Computed values

Zn6Cu12PbGe5S24 in C2
functional: r2SCANh
calculated E_g^SOC: 1.03 eV
mass per unit volume: 4.57 g cm⁻³
signed distance to the hull of all other phases (positive above): 18 meV atom⁻¹

Ca2LiIBr2ClF in P1
functional: r2SCAN+rVV10
G: 7 GPa
Young's modulus (Y): 17 GPa

zinc-blende ZnS in F-43m
functional: the RPA on the bulk modulus (on r2SCAN's orbitals)
random phase approximation (RPA) bulk modulus B: 79.4 GPa
experiment: bulk modulus 76.37 GPa (zincblende)

columbite Nb2CuO6, neutral missing Nb atom, Nb-rich limit
functional: DFT (r2SCAN)
defect formation enthalpy ΔH_f: 13.2 eV

Sn8AlLa2 in P4/mmm
functional: DFT (r2SCAN)
imaginary part of the interband dielectric function at 3 eV: 12
imaginary part of the interband dielectric function at 5 eV: 5.5

double perovskite WFeLaNaO6
functional: r2SCAN+U
elastic stiffness C11: 209 GPa
elastic stiffness C12: 97.0 GPa
elastic stiffness C13: 97.7 GPa
elastic stiffness C22: 183 GPa
elastic stiffness C23: 92.4 GPa
elastic stiffness C33: 221 GPa

Ti2NiGa in P4/mmm
functional: DFT (r2SCAN)
Ti 3d electron count per atom (filled states): 3.0
centre of gravity of the occupied Ti 3d states with respect to the Fermi energy: -1.83 eV
Ni 3d electron count per atom (filled states): 8.8
centre of gravity of the occupied Ni 3d states with respect to the Fermi energy: -2.39 eV
Ga 4s electron count per atom (filled states): 1.1
centre of gravity of the occupied Ga 4s states with respect to the Fermi energy: -6.94 eV

In2Al2As3Sb in R3m, +1% uniaxial strain along [1-100]
functional: DFT (r2SCAN)
frequency of the lowest Γ-point optical mode (negative values denote imaginary frequencies): 31.65 cm^-1